tetragonal V2FeIr9 (space group P4/mmm, #123) / HSEsol (remark: not the ground state) / total magnetic moment per formula unit: 4.36 Bohr magnetons
Sr3ZrSe5 (space group Fmmm) / r2SCAN / total magnetic moment per formula unit: 0.00 Bohr magnetons
rhombohedral Ag2TiTeO6 (space group R3, #146) / HSE06 / total magnetic moment per formula unit: 0.00 Bohr magnetons
tetragonal Ba2GeMoO6 (space group P4/mmm, #123) / r2SCAN (remark: another spin order may be lower) / total magnetic moment per formula unit: 1.24 Bohr magnetons
orthorhombic FePtPd3Ni3 (space group Pmm2, #25) / GAM (remark: another spin order may be lower) / total magnetic moment per formula unit: 6.73 Bohr magnetons
cubic MnSe2 (manganese diselenide) (space group Pa-3, #205) / vdW-DF-cx (remark: other calculations of this phase find no net moment) / total magnetic moment per formula unit: 1.03 Bohr magnetons
thortveitite-type manganese pyrophosphate / PBE0 (remark: not the ground state) / total magnetic moment per formula unit: 10.00 Bohr magnetons
monoclinic Y2Al2Sn3 (space group C2/m, #12) / r2SCAN / total magnetic moment per formula unit: 0.00 Bohr magnetons
monoclinic Fe3NiAs8 (space group P2/m, #10) / PBE (remark: other calculations of this phase find no net moment) / total magnetic moment per formula unit: 0.89 Bohr magnetons
trigonal VSe2 (vanadium diselenide) (space group P-3m1, #164) / PBE+D3(BJ) / total magnetic moment per formula unit: 0.47 Bohr magnetons
Ge2N (space group Cc) / r2SCAN / total magnetic moment per formula unit: 0.00 Bohr magnetons
tetragonal SrMg3Tl (space group I4mm, #107) / r2SCAN / total magnetic moment per formula unit: 0.00 Bohr magnetons